DFT results

LaPdRh in No. 74 / r²SCAN / incompressibility 131 GPa
PSe in No. 14 / r2SCAN and r2SCAN+rVV10 / maximum polar-mode LO frequency ωLO 446 cm^-1